r²SCAN+U gives TlCoFeF₆ (P1̄) an energy above hull of 18 meV/atom, a density of 5.04 g/cm³ and a formation energy with spin-orbit coupling of -2.380 eV/atom.